Simulation summary

compound & symmetry & functional & remark & result \\
\hline
CdCl₈I₂ & C2/c & r2SCAN+rVV10 & - & EFG Vzz (Cd) -7.27 ×10²¹ V/m²; quadrupole asymmetry parameter for cadmium 0.07; EFG Vzz (I) -176 ×10²¹ V/m²; quadrupole asymmetry parameter for iodine 0.05; magnitude of e²qQ/h at the I site 2931 MHz; position of the highest-frequency peak in the iodine NQR spectrum 879 MHz \\
CdNa₂Sn & P6₃/mmc & r2SCAN+SOC & The undoped crystal's own electrons and holes change the coefficient by 10 μV/K or more up to 10²⁰ per cm³ at 300 K, up to 10²⁰ at 600 K and up to 10²⁰ at 900 K, and the second set's often at heavier doping and lower temperature too. Those values, of which some even have their sign reversed, hang on the overlap, and on giving electrons and holes the same relaxation time. r2SCAN can close a real gap & σaa/τ at zero doping and T = 300 K 25 ×10¹⁸ per Ω m s; σaa/τ at zero doping and T = 600 K 28 ×10¹⁸ per Ω m s; σaa/τ at zero doping and T = 900 K 32 ×10¹⁸ per Ω m s; intrinsic electrical conductivity in the c direction divided by the relaxation time at room temperature 6.4 ×10¹⁸ per Ω m s; intrinsic electrical conductivity in the c direction divided by the relaxation time at 600 K 7.6 ×10¹⁸ per Ω m s; intrinsic electrical conductivity in the c direction divided by the relaxation time at 900 K 9.3 ×10¹⁸ per Ω m s \\